1. interface of Al0.125In0.875As with InP0.25As0.75 grown on GaSb(001): HSE06 + SOC electron barrier from the first layer into the second -0.041 eV, hole barrier from the first layer into the second 0.029 eV, calculated first layer's gap 0.448 eV, calculated second layer's gap 0.435 eV
2. LaSH (P-6m2, No. 187), pressure: 6 GPa: GW (G0W0 from HSE06) calculated band gap 3.33 eV
3. 1T-VTe2: r2SCAN+rVV10 net moment 0.42 μB/atom
4. Heusler Rh2MnSn(110) surface (Fm-3m, No. 225), outermost layer Rh2MnSn, subsurface Rh2MnSn: DFT (r2SCAN) outer atoms move out from slab middle (Rh) -0.15 Å, outer atoms move out from slab middle (Mn) 0.04 Å, outer atoms move out from slab middle (Sn) 0.15 Å
5. Sc2Zn3In3 (Pm): DFT (r2SCAN) mean Bader basin volume (Sc) 12.4 Å³, mean Bader basin volume (Zn) 18.9 Å³, mean Bader basin volume (In) 24.6 Å³
6. κ-Al2O3, oxygen vacancy, 4a (0.02, 0.17, 0.14): r2SCAN with HSE06 band edges emission width at 300 K (electron capture at charge +1) 0.94 eV
7. SrAg2SiSe3S (P1, No. 1): r2SCAN+rVV10 mean phonon frequency (Ag) 75 cm-1, mean phonon frequency (Sr) 87 cm-1, mean phonon frequency (Si) 371 cm-1, mean phonon frequency (Se) 141 cm-1, mean phonon frequency (S) 232 cm-1
8. molybdenum zinc gallium germanide MoZnGa2Ge (C2/m, No. 12): DFT (r2SCAN) volume 19.8 Å³/atom
9. amorphous Hf67Al22Ti11 oxide: r2SCAN+rVV10 (remark: a learned potential made the glass) density 7.84 g/cm³
10. C6H4Br2O2S (Pc), -2% biaxial strain in the (001) plane: HSE06+D3(BJ) calculated band gap 4.04 eV
11. ordered Ta0.5Nb0.5Mo3 (P4/mmm, No. 123), hafnium substituting for niobium, 1-in-4 replacement: DFT (r2SCAN) density of states within about 0.4 eV of the Fermi level 0.523 states/eV per atom
12. strontium indium arsenide SrIn2As2 (P63/mmc, No. 194): DFT (r2SCAN) volume 28.5 Å³/atom